DFT results

r2SCAN run on Ga₄LuN₅ in I4/m finished: lowest zone-center optical phonon frequency (negative if imaginary) = -224.1 cm-1, ⟨ε_∞⟩ = 7.998, static refractive index n(0) averaged over directions = 2.828
HSE06 run on WScBaNaO₆ in F4̄3m finished: lowest zone-center optical phonon frequency (negative if imaginary) = 36.73 cm-1